DFT results

crystal, symmetry, method, result
Na2DyMoO4(PO4), "Ibca, No. 73", r²SCAN, avg. Bader charge (Na) 0.91 e; avg. Bader charge (Dy) 2.29 e; avg. Bader charge (Mo) 2.71 e; avg. Bader charge (P) 3.88 e; avg. Bader charge (O) -1.34 e
LiPa2O5, "C2/c, No. 15", r²SCAN, avg. Bader charge (Li) 0.89 e; avg. Bader charge (Pa) 2.84 e; avg. Bader charge (O) -1.32 e
WMoSeS3, "P3m1, No. 156", r2SCAN+rVV10, avg. Bader charge (W) 1.30 e; avg. Bader charge (Mo) 1.32 e; avg. Bader charge (Se) -0.56 e; avg. Bader charge (S) -0.69 e
Na2PbNpI8, "P2/m, No. 10", r2SCAN+U, avg. Bader charge (Na) 0.87 e; avg. Bader charge (Pb) 1.05 e; avg. Bader charge (Np) 1.96 e; avg. Bader charge (I) -0.59 e